BaLa4Sb2 (P4/mmm)
functional: DFT-PBE
total spin moment: 0.00 μB/formula unit

HfV2TiO8 (Pm, #6)
functional: DFT-PBEsol
remark: another spin order may be lower
total spin moment: 1.99 μB/formula unit